| compound | space group | theory | remark | result |
|---|---|---|---|---|
| tetragonal WSi (tungsten silicide) | P4/nmm | DFT (r2SCAN) | - | conventional cell volume (4 atoms) 55.96 Å³ |
| BiSbSSe2 | Cm | PET-OMat-S+D3(BJ) (machine-learned potential) | - | unit-cell volume (Z = 4) 532.4 Å³ |
| trigonal Sn$_4$Se$_4$Br | P-3m1 | r²SCAN+rVV10 | - | cell volume 253.6 Å³; number of formula units Z 1; volume per atom 28.18 Å³ |
| trigonal NaLiTa$_2$S$_4$ (sodium lithium tantalum sulfide) | P-3m1 | DFT (r2SCAN) | - | volume of the conventional unit cell 133.2 Å³; number of formula units Z 1; volume per atom 16.65 Å³ |
| trigonal RbCdSbCl$_6$ | P312 | DFT (PBEsol) | - | cell volume V 290.6 Å³; number of formula units Z 1 |
| LaIrIn5 | P4/mmm | DFT (PBEsol) | - | cell volume V (7 atoms) 164.9 Å³ |
| tetragonal intermetallic CeAl$_4$ | I4/mmm | rev-vdW-DF2+U | - | unit-cell volume 201.8 Å³; number of atoms in the cell 10 |
| orthorhombic intermetallic TaRuIrCo | Pmmm | DFT (PBE) | - | unit-cell volume 56.07 Å³; number of atoms in the cell 4; volume per atom 14.02 Å³ |
| triclinic Ba$_2$PN$_3$ | P-1 | DFT (r2SCAN) | - | unit-cell volume 206.8 Å³; number of formula units Z 2 |
| orthorhombic HfWO$_5$ (hafnium tungsten oxide) | Pmc2$_1$ | DFT (PBEsol) | - | unit cell volume (14 atoms) 268.1 Å³ |
| orthorhombic Hg$_3$ZnTe$_4$ (mercury zinc telluride) | Amm2 | DFT (r2SCAN) | - | cell volume V 538.8 Å³; number of formula units Z 2 |
| ZnHfBi | P4/nmm | DFT (PBEsol) | - | cell volume V 130.2 Å³; number of atoms in the cell 6 |
| cubic W$_3$N$_4$ (tungsten nitride) | I-43d | hybrid DFT (HSE06) | - | cell volume V (Z = 4) 258.2 Å³; volume per atom 9.220 Å³ |
| trigonal intermetallic NiCu$_3$Al$_6$ | P3m1 | DFT (PBEsol) | - | unit-cell volume (10 atoms) 142.3 Å³ |
| orthorhombic intermetallic TaMoNiPt | Pmmm | DFT (PBEsol) | - | cell volume (Z = 1) 57.58 Å³ |
| rhombohedral Mg$_4$ZnTe$_5$ (magnesium zinc telluride) | R-3m | DFT (r2SCAN) | - | unit cell volume (hexagonal axes) 772.4 Å³; number of formula units Z 3 |
| Na2Li2HfS2O2 | C2/m | MACE-MPA-0 (machine-learned potential) | - | volume of the unit cell (18 atoms) 273.6 Å³ |
| monoclinic Ni$_3$V$_5$Te$_8$ (nickel vanadium telluride) | Pm | r²SCAN+rVV10 | - | unit cell volume (Z = 1) 360.2 Å³; volume per atom 22.51 Å³ |
| sodalite-type C4A3 | - | r²SCAN+rVV10 | - | unit cell volume (46 atoms) 675.7 Å³ |
| rhombohedral Au$_2$In$_2$SnSb (gold indium tin antimonide) | R3m | r²SCAN-L | - | cell volume (hexagonal axes, 18 atoms) 458.1 Å³; volume per atom 25.45 Å³ |
| cubic Ca$_6$HfS$_8$ (calcium hafnium sulfide) | Fm-3m | AM05 | - | unit cell volume (Z = 4) 1414 Å³ |
| KScO2 | R-3m | r²SCAN+rVV10 | - | volume of the conventional unit cell (hexagonal axes) 162.0 Å³; number of formula units Z 3 |
| orthorhombic intermetallic RhCu$_5$Al$_6$ | Pmmm | DFT (r2SCAN) | - | cell volume 155.6 Å³; number of atoms in the cell 12 |
| hexagonal tantalum diphosphide | P6/mmm | PET-OMAD-S (machine-learned potential) | doubtful: it relaxed to a cell whose proportions differ from the given one's by over 8% | volume of the unit cell 43.16 Å³; number of atoms in the cell 3; volume per atom 14.39 Å³ |
| monoclinic intermetallic Ba$_6$Au$_3$In | P2$_1$/m | DFT (r2SCAN) | - | cell volume V 865.6 Å³; number of formula units Z 2 |
| orthorhombic intermetallic Rh$_2$Sn | Pnma | PET-MAD-S 1.6 (machine-learned potential) | - | unit cell volume (Z = 4) 189.0 Å³ |
| tetragonal B$_4$AsSb$_3$ | P-4m2 | DFT (PBE) | - | unit cell volume 138.2 Å³; number of formula units Z 1; volume per atom 17.27 Å³ |
| cubic intermetallic Sc$_2$OsIr | Fm-3m | DFT (r2SCAN) | - | unit-cell volume 263.2 Å³; number of atoms in the cell 16 |
| cubic Ra$_2$SrMoO$_6$ (radium strontium molybdenum oxide) | Fm-3m | DFT (r2SCAN) | - | cell volume V 653.6 Å³; number of formula units Z 4 |
| monoclinic Cu$_2$Ni$_2$Zn$_4$SiGe | P2/m | DFT (r2SCAN) | - | unit cell volume 135.7 Å³; number of formula units Z 1 |
| cubic V$_4$SiSe$_4$S$_4$ | F-43m | DFT (r2SCAN) | - | conventional cell volume 1022 Å³; number of formula units Z 4; volume per atom 19.66 Å³ |
| monoclinic intermetallic Pt$_3$Cd$_2$ | C2/m | hybrid DFT (HSE06) | - | unit cell volume (10 atoms) 166.6 Å³; volume per atom 16.66 Å³ |